r²SCAN predicts that orthorhombic CaMoO3 has a net moment per formula unit of 0.00 μB.